Simulation summary

Formula & Space group & Theory & Result \\
\hline
InCu3O2 & R-3m & MACE-MPA-0 (machine-learned potential) & unit cell volume (hexagonal axes) 287.7 Å³; number of atoms in the cell 18 \\
HfPd8 & I4/mmm & SevenNet-0 (machine-learned potential) & volume of the conventional unit cell (18 atoms) 283.8 Å³ \\
ThAs2 & P4/nmm & DFT-LDA & unit cell volume (Z = 2) 137.3 Å³; volume per atom 22.88 Å³ \\
tetragonal Mn2Sb & P4/nmm & vdW-DF-cx & cell volume (Z = 2) 94.26 Å³ \\
La2GaAl4Si & Amm2 & DFT (PBEsol) & unit cell volume (Z = 2) 333.3 Å³ \\
Ti3NiRh2 & P4/mmm & DFT (r2SCAN) & volume of the conventional unit cell 85.57 Å³; number of formula units Z 1 \\
Sc2InGaAl2N6 & C2 & PET-OMAD-S (machine-learned potential) & unit-cell volume (Z = 2) 245.1 Å³ \\
AlAsSiSe & P3m1 & HSE06+D3 & cell volume V (4 atoms) 96.94 Å³ \\
Ni2Ge & P6_3/mmc & DFT (r2SCAN) & unit cell volume (6 atoms) 69.06 Å³ \\
ZrVGe & I4/mmm & PET-OMat-S (machine-learned potential) & unit-cell volume (12 atoms) 204.0 Å³ \\
Zr2BAs & Cmcm & DFT (r2SCAN) & cell volume V 270.8 Å³; number of formula units Z 4 \\
η-carbide W6Fe6C & - & DFT (PBE) & volume of the unit cell 1297 Å³; number of atoms in the cell 104 \\
NbWMoMn & F-43m & DFT (r2SCAN) & unit cell volume (Z = 4) 239.4 Å³; volume per atom 14.96 Å³ \\
PtNi4 & I4/m & MACE-MPA-0 (machine-learned potential) & unit cell volume (10 atoms) 119.6 Å³ \\
GaGe3C3N & Pm & DFT (PBEsol) & cell volume V (8 atoms) 94.17 Å³; volume per atom 11.77 Å³ \\
CaY2O4 & Cmcm & DFT (PBEsol) & unit cell volume (Z = 4) 387.5 Å³; volume per atom 13.84 Å³ \\
Hf2SbS & R3m & r2SCAN+rVV10 & volume of the conventional unit cell (hexagonal axes, 12 atoms) 239.1 Å³ \\
zinc-blende ScN & F-43m & DFT (PBEsol) & cell volume V 113.5 Å³; number of formula units Z 4; volume per atom 14.19 Å³ \\
Cr & Pm-3n & r2SCAN+rVV10 & volume of the conventional unit cell 91.02 Å³; number of atoms in the cell 8 \\
PdSe2 & R-3m & r2SCAN+rVV10 & cell volume V (hexagonal axes) 377.3 Å³; number of formula units Z 6; volume per atom 20.96 Å³ \\
Rb5Cl4I & I4/mmm & DFT (PBEsol) & unit cell volume 764.3 Å³; number of formula units Z 2 \\
NaCl-type PuSb & - & MACE-MPA-0 (machine-learned potential) & unit cell volume (8 atoms) 248.0 Å³ \\
Pd5In & Pmm2 & DFT (PBEsol) & volume of the unit cell (Z = 2) 186.2 Å³ \\
KAlF4 & I-4m2 & SCAN & volume of the unit cell 178.8 Å³; number of formula units Z 2; volume per atom 14.90 Å³ \\
Ti2AlSn & I-4m2 & DFT (PBEsol) & unit-cell volume (Z = 2) 138.6 Å³ \\
TiMoAlC & P-3m1 & PET-OMat-S (machine-learned potential) & unit-cell volume (8 atoms) 109.3 Å³; volume per atom 13.67 Å³ \\
La2TiRuO6 & P4/mmm & CHGNet 0.3.0 (machine-learned potential) & cell volume 126.1 Å³; number of atoms in the cell 10 \\
W2RuSe4 & P-1 & hybrid DFT (HSE06) & unit cell volume 302.1 Å³; number of atoms in the cell 14 \\
NaCuCr2F8 & Immm & DFT (PBEsol) & unit cell volume (24 atoms) 297.1 Å³ \\
Ge2Sb2Se5 & P3m1 & r2SCAN+rVV10 & volume of the unit cell 443.3 Å³; number of atoms in the cell 18 \\
CdTiO2S & P4/mmm & optB86b-vdW & unit cell volume 73.53 Å³; number of atoms in the cell 5 \\
Hg4MoO5 & P2/c & r2SCAN+rVV10 & volume of the unit cell (20 atoms) 356.0 Å³ \\